Ga3AlBAs5 (Cm), Fe_Ga (site 2 of 3), 1 in 15 by MACE-MPA-0 (machine-learned potential) -> substitution energy 1.42 eV
Y2CdGe2 (P4/mbm), Ga_Ge, 1 in 12 by HSE06 -> substitution energy 0.33 eV